a-Co–Fe–P (51 at.% Co, 29 at.% Fe and 20 at.% P) was studied in r²SCAN (remark: a learned potential made the glass), where its phonon entropy S$_{ph}$ (T = 300 K) equals 3.39 k_B per atom and its vibrational zero-point energy equals 40.1 meV per atom.
Within r²SCAN+rVV10, glassy Zn$_{0.69}$W$_{0.19}$Sn$_{0.12}$O$_{x}$ (remark: a learned potential made the glass) is found to have a phonon entropy S$_{ph}$ (T = 300 K) of 2.72 k_B per atom and a vibrational zero-point energy of 64.2 meV per atom.